Crystal, Symmetry, Method, Result
V3Ca5O13, "P6_3/m, #176", r²SCAN, r.m.s. amplitude of thermal vibration of Ca along the c-axis at T = 298 K 0.083 Å; r.m.s. amplitude of thermal vibration of Ca transverse to the c-axis at T = 298 K 0.109 Å; r.m.s. amplitude of thermal vibration of V along the c-axis at T = 298 K 0.081 Å; r.m.s. amplitude of thermal vibration of V transverse to the c-axis at T = 298 K 0.085 Å; r.m.s. amplitude of thermal vibration of O along the c-axis at T = 298 K 0.117 Å; r.m.s. amplitude of thermal vibration of O transverse to the c-axis at T = 298 K 0.125 Å
Ag (100) contact to ML SnSe2, -, r2SCAN+rVV10, ideal work of separation (unrelaxed) 1.153 J/m²; monolayer–substrate separation 2.304 Å; contact work function 4.282 eV; vacuum-level shift ΔE_vac upon sheet adsorption 0.757 eV